With r²SCAN, we obtain for hexagonal ZnCu₂Mg₃Y₃ in P-62m a unit cell volume of 195.8 Å³ and a number of formula units Z of 1.

With PET-MAD-S 1.6 (machine-learned potential), we obtain for cubic Ti₃Te in Pm-3n a unit cell volume of 138.0 Å³ and a number of formula units Z of 2.

Calculations on tetragonal Bi₂Sr₅OS in P4/mmm with WC yield a unit cell volume (9 atoms) of 275.7 Å³.

Calculations on trigonal W₂VTa₃C₃ in P3m1 with r2SCAN+rVV10 yield a unit cell volume of 115.4 Å³, a number of formula units Z of 1 and a volume per atom of 12.82 Å³.

With r²SCAN, we obtain for tetragonal Ga₃OsSc₄ in P4/mmm a unit cell volume (Z = 1) of 144.9 Å³.

With PBE, we obtain for rhombohedral InCu₂Ni₃Dy in R-3m a unit cell volume (hexagonal axes, 42 atoms) of 624.5 Å³.

With PET-OMat-S (machine-learned potential), we obtain for monoclinic W₅V₄ in C2/m a unit cell volume of 268.2 Å³ and a number of formula units Z of 2.

Calculations on triclinic ZnCdMgSe₃ in P1 with r²SCAN yield a unit cell volume of 309.9 Å³, a number of formula units Z of 2 and a volume per atom of 25.83 Å³.

Calculations on tetragonal Pu in I4/mmm with PBE yield a unit cell volume of 46.50 Å³, a number of atoms in the cell of 2 and a volume per atom of 23.25 Å³.

Calculations on rock-salt AlAs in Fm-3m with PET-OMAD-S (machine-learned potential) yield a unit cell volume of 144.1 Å³ and a number of formula units Z of 4.

Calculations on HfTiO4 in I-4m2 with r²SCAN yield a unit cell volume (12 atoms) of 152.4 Å³ and a volume per atom of 12.70 Å³.

Calculations on cubic ordered Mg₀.₅Zn₀.₅KF₃ in Fm-3m with r²SCAN yield a unit cell volume of 517.1 Å³ and a number of atoms in the cell of 40.

Calculations on Sr8Cd2In2SnSi3 in Fmm2 with PET-OMAD-S (machine-learned potential) yield a unit cell volume (64 atoms) of 2016 Å³.

Calculations on tetragonal AgGaMg₄Li₂ in P4/mmm with revTPSS yield a unit cell volume of 143.7 Å³ and a number of atoms in the cell of 8.

Calculations on orthorhombic BAl₂As₂Sb in Imm2 with PBEsol yield a unit cell volume of 254.8 Å³, a number of formula units Z of 2 and a volume per atom of 21.23 Å³.

Calculations on rhombohedral GaCuTe₂ in R3m with PET-MAD-S 1.6 (machine-learned potential) yield a unit cell volume (hexagonal axes) of 331.2 Å³ and a number of formula units Z of 3.

Calculations on hexagonal Ni₅Sc in P6/mmm with PBEsol yield a unit cell volume of 73.93 Å³ and a number of atoms in the cell of 6.

Calculations on orthorhombic BePb₂S₃ in Immm with rVV10+SOC yield a unit cell volume of 267.3 Å³, a number of formula units Z of 2 and a volume per atom of 22.27 Å³.

With LDA, we obtain for cubic perovskite PbCsBr₃ a unit cell volume of 193.8 Å³ and a number of formula units Z of 1.

With r2SCAN+rVV10, we obtain for Cu2HgGeSe3S in Cm a unit cell volume (Z = 2) of 352.2 Å³.

With r2SCAN+rVV10, we obtain for orthorhombic PdS₂O₅ in Cmcm a unit cell volume of 453.8 Å³ and a number of atoms in the cell of 32.

With SevenNet-l3i5 (machine-learned potential), we obtain for monoclinic PbSi₅Ge₆ in C2 a unit cell volume (Z = 2) of 560.2 Å³.

Calculations on RbTlFe2I8 in C2/m with r2SCAN+U+rVV10 yield a unit cell volume of 1034 Å³ and a number of atoms in the cell of 24.

With HSE12+SOC, we obtain for BaSrRu4P4 in Cmmm a unit cell volume (20 atoms) of 378.0 Å³.